Calculated properties

monoclinic intermetallic Sr2Pt2In3Sn (No. 8) was studied in r2SCAN, where its reflectance trough wavelength equals 520 nm and its R at the reflectance dip equals 49 %.
tetragonal YCo2Ga2B (yttrium cobalt gallium boride) (No. 123) was studied in r2SCAN, where its reflectance trough wavelength equals 520 nm and its R at the reflectance dip equals 38 %.
Within r2SCAN, PdS2 (Pnnm) is found to have a reflectance trough wavelength of 520 nm and a R at the reflectance dip of 28 %.
Within r2SCAN, tetragonal intermetallic Mg2Ag3 (No. 139) is found to have a reflectance trough wavelength of 450 nm and a R at the reflectance dip of 68 %.
Within r2SCAN, trigonal Sc3ZrC2Te2 (No. 156) is found to have a reflectance trough wavelength of 420 nm and a R at the reflectance dip of 34 %.
tetragonal intermetallic CaMgAu (No. 129) was studied in r2SCAN, where its reflectance trough wavelength equals 750 nm and its R at the reflectance dip equals 65 %.
Within r2SCAN, orthorhombic intermetallic SrLa3Ir (No. 74) is found to have a reflectance trough wavelength of 400 nm and a R at the reflectance dip of 44 %.
Within r2SCAN, monoclinic In5S7 (indium sulfide) (No. 12) is found to have a reflectance trough wavelength of 450 nm and a R at the reflectance dip of 24 %.
monoclinic Sc6SbS5 (No. 12) was studied in r2SCAN, where its reflectance trough wavelength equals 540 nm and its R at the reflectance dip equals 20 %.
trigonal intermetallic BaLaPd2Ga2 (No. 164) was studied in r2SCAN, where its reflectance trough wavelength equals 460 nm and its R at the reflectance dip equals 33 %.
Within r2SCAN, tetragonal intermetallic Sc3Ir2Zn (No. 123) is found to have a reflectance trough wavelength of 390 nm and a R at the reflectance dip of 33 %.
monoclinic intermetallic Zr3Zn4Al2 (No. 12) was studied in r2SCAN, where its reflectance trough wavelength equals 400 nm and its R at the reflectance dip equals 40 %.
Within r2SCAN, orthorhombic BaZr2N3 (barium zirconium nitride) (No. 71) is found to have a reflectance trough wavelength of 530 nm and a R at the reflectance dip of 17 %.
LaPt2CuZn (I-4m2) was studied in r2SCAN, where its reflectance trough wavelength equals 560 nm and its R at the reflectance dip equals 45 %.
Within r2SCAN, monoclinic intermetallic La6CoIrSn2 (No. 12) is found to have a reflectance trough wavelength of 660 nm and a R at the reflectance dip of 47 %.
Within r2SCAN, Lu5Ge3O (P63/mcm) is found to have a reflectance trough wavelength of 560 nm and a R at the reflectance dip of 40 %.
Sr2Ag3In4Al (P-4m2) was studied in r2SCAN, where its reflectance trough wavelength equals 470 nm and its R at the reflectance dip equals 47 %.